First-principles data

Task: estimate the r2SCAN result for ZnBe15O16 (#156).
Answer: volume of the unit cell 228.8 Å³ and number of atoms in the cell 32

Task: estimate the r2SCAN result for YTh2Sb2Te (#156).
Answer: volume of the unit cell 188.5 Å³ and number of atoms in the cell 6

Task: estimate the r2SCAN result for KMgGeS3 (#8).
Answer: volume of the unit cell 570.7 Å³ and number of formula units Z 4

Task: estimate the PET-MAD-S 1.6+D3(BJ) (machine-learned potential) result for Rb4ClBr3 (#221).
Answer: volume of the unit cell 314.3 Å³ and number of atoms in the cell 8

Task: estimate the SevenNet-l3i5 (machine-learned potential) result for hexagonal Co3N.
Answer: volume of the unit cell 79.08 Å³ and number of atoms in the cell 8

Task: estimate the HSE06 result for Cs2CuAlCl6 (#15).
Answer: volume of the unit cell 1444 Å³ and number of atoms in the cell 40

Task: estimate the LDA result for AlGaSb2 (#115).
Answer: volume of the unit cell (4 atoms) 112.3 Å³

Task: estimate the MACE-MPA-0 (machine-learned potential) result for Ag4TeSe5 (#87).
Answer: volume of the unit cell 449.1 Å³ and number of formula units Z 2